Calculated properties

| Crystal | Symmetry | Case | Theory | Remark | Result |
|---|---|---|---|---|---|
| Ti₂CuAl₅ | P4/mmm, no. 123 | - | rSCAN | - | mean density of states in a window of roughly ±0.2 eV centred on EF 0.870 states/eV per atom |
| SrPt₄Ag | F4̄3m, no. 216 | constrained to the CaPt₄Ag lattice | optB88-vdW | - | mean density of states in a window of roughly ±0.2 eV centred on EF 0.604 states/eV per atom |
| PtAu | Cmmm, no. 65 | (100)-oriented surface, t_film = 8.3 Å | HSEsol | doubtful | mean density of states in a window of roughly ±0.2 eV centred on EF 0.520 states/eV per atom |
| Ir₅RhAl₆ | Cmmm, no. 65 | (010)-oriented surface, t_film = 6.3 Å | MS0 | doubtful | mean density of states in a window of roughly ±0.2 eV centred on EF 0.450 states/eV per atom |
| Hf₂WS₂Se₄ | Cm, no. 8 | - | r2SCAN+D3(BJ) | - | mean density of states in a window of roughly ±0.2 eV centred on EF 0.473 states/eV per atom |
| PbZn₄S₅ | I4/mmm, no. 139 | - | vdW-DF | - | mean density of states in a window of roughly ±0.2 eV centred on EF 0.093 states/eV per atom |
| Zr₃MoRh₂ | P4/mmm, no. 123 | - | DFT-HSE06 | - | mean density of states in a window of roughly ±0.2 eV centred on EF 0.571 states/eV per atom |
| ZrAuZn2 | F-43m | (110) surface, 11.4 Å film | MS-B86bl | - | mean density of states in a window of roughly ±0.2 eV centred on EF 0.362 states/eV per atom |
| TiPtGe | P-6m2 | - | HISS+SOC | - | mean density of states in a window of roughly ±0.2 eV centred on EF 0.206 states/eV per atom; mean carrier speed at the Fermi energy 3.210 10⁵ m/s |
| Sc₂Sn | P6₃/mmc, no. 194 | - | DFT-PBEsol | - | mean density of states in a window of roughly ±0.2 eV centred on EF 1.514 states/eV per atom; modulus of rigidity (Hill average) 39.79 GPa; VRH Young's modulus 102.0 GPa; elastic constant C11 137.2 GPa; elastic constant C12 80.29 GPa; elastic constant C13 29.24 GPa |
| VAl₂ | Cmmm, no. 65 | constrained to the TiAl₂ lattice | r2SCAN-L | - | mean density of states in a window of roughly ±0.2 eV centred on EF 0.749 states/eV per atom |
| AlB2-type VB₂ | - | +3% axial strain in the [0001] direction | DFT-HSE06 | - | mean density of states in a window of roughly ±0.2 eV centred on EF 0.314 states/eV per atom; mean carrier speed at the Fermi energy 5.994 10⁵ m/s; strain energy 11.16 meV/atom; tension-positive uniaxial stress 15.14 GPa |
| ScTa2Ru3 | P4/mmm | - | DFT-PBEsol | - | mean density of states in a window of roughly ±0.2 eV centred on EF 0.683 states/eV per atom; modulus of rigidity (Hill average) 84.57 GPa; VRH Young's modulus 225.3 GPa; elastic constant C11 328.8 GPa; elastic constant C12 184.6 GPa; elastic constant C13 164.8 GPa |
| Ta₂Ge | I4/mcm, no. 140 | (101)-oriented surface, t_film = 8.0 Å | DFT-HSE06 | - | mean density of states in a window of roughly ±0.2 eV centred on EF 0.573 states/eV per atom |
| AlBNAs | Pmm2, no. 25 | - | MS-B86bl | - | mean density of states in a window of roughly ±0.2 eV centred on EF 0.191 states/eV per atom; mean carrier speed at the Fermi energy 8.430 10⁵ m/s |
| LaCoGe | P4/nmm, no. 129 | -0.75% equibiaxial strain in (001) | DFT-PBEsol | - | mean density of states in a window of roughly ±0.2 eV centred on EF 0.565 states/eV per atom; degree of spin polarisation around EF 31.95 %; max. atomic spin moment ms 0.434 μ_B; magneto-crystalline anisotropy energy per atom (positive values indicate an easy axis) -0.023 meV/atom; magnetocrystalline anisotropy energy per unit volume (positive values favor an easy axis) -0.186 MJ/m³; μ_orb of the most magnetic element 0.019 μ_B |
| TlAlPAs | I41md | on the lattice of ScAlPAs | TM | - | mean density of states in a window of roughly ±0.2 eV centred on EF 0.372 states/eV per atom |
| L12 VRh₃ | - | +1.6% equibiaxial strain in (001) | DFT-PBEsol | doubtful: the average over energy may be far from the value at the Fermi level itself, and can even change the other way | mean density of states in a window of roughly ±0.2 eV centred on EF 0.616 states/eV per atom |
| NbWSSe₃ | P3m1, no. 156 | - | rev-vdW-DF2 | - | mean density of states in a window of roughly ±0.2 eV centred on EF 0.467 states/eV per atom |
| Mg₃Er | Fm3̄m, no. 225 | - | DFT-r2SCAN | - | mean density of states in a window of roughly ±0.2 eV centred on EF 1.462 states/eV per atom; mean carrier speed at the Fermi energy 2.029 10⁵ m/s; degree of spin polarisation around EF -74.62 %; max. atomic spin moment ms 2.800 μ_B |
| Ga₃AlAsSb₃ | P3m1, no. 156 | - | HSE12s | - | mean density of states in a window of roughly ±0.2 eV centred on EF 0.017 states/eV per atom |
| Y₂NBi | P4/nmm, no. 129 | +1% equibiaxial strain in (110) | HSE12+SOC | - | mean density of states in a window of roughly ±0.2 eV centred on EF 0.024 states/eV per atom; strain energy 2.693 meV/atom; direction-averaged in-plane stress σip (positive for tension) 1.826 GPa |
| EuMn2As2 | P-3m1 | - | vdW-DF-cx+U | not the ground state | mean density of states in a window of roughly ±0.2 eV centred on EF 0.711 states/eV per atom; degree of spin polarisation around EF 9.29 %; max. atomic spin moment ms 6.673 μ_B |
| Sc₂AlHg | Fm3̄m, no. 225 | constrained to the Sc₂AlIn lattice | DFT-HSE06 | - | mean density of states in a window of roughly ±0.2 eV centred on EF 0.542 states/eV per atom; mean carrier speed at the Fermi energy 4.331 10⁵ m/s |
| CaFe2B2 | I4/mmm | at 2 GPa | MS0 | - | mean density of states in a window of roughly ±0.2 eV centred on EF 0.266 states/eV per atom; degree of spin polarisation around EF -41.28 %; max. atomic spin moment ms 1.089 μ_B |
| Pd2Ag2Al | I4/mmm | - | optB88-vdW | - | mean density of states in a window of roughly ±0.2 eV centred on EF 0.275 states/eV per atom |
| NiPd₅GeSi₂ | Amm2, no. 38 | - | DFT-HSE06 | - | mean density of states in a window of roughly ±0.2 eV centred on EF 0.164 states/eV per atom |
| PtNi₂Al₃ | P4/mmm, no. 123 | - | vdW-DF | - | mean density of states in a window of roughly ±0.2 eV centred on EF 0.399 states/eV per atom |
| HfSe | P6̄m2, no. 187 | - | DFT-HSE06 | - | mean density of states in a window of roughly ±0.2 eV centred on EF 0.065 states/eV per atom |
| Nb₂Ni | Fmmm, no. 69 | constrained to the Nb₂Pd lattice | HISS | - | mean density of states in a window of roughly ±0.2 eV centred on EF 0.657 states/eV per atom; mean carrier speed at the Fermi energy 5.536 10⁵ m/s |
| BaCuSnGe₂ | I4mm, no. 107 | - | AM05 | - | mean density of states in a window of roughly ±0.2 eV centred on EF 0.272 states/eV per atom |
| LaTaSi | P4/nmm, no. 129 | - | DFT-r2SCAN | doubtful | mean density of states in a window of roughly ±0.2 eV centred on EF 0.585 states/eV per atom |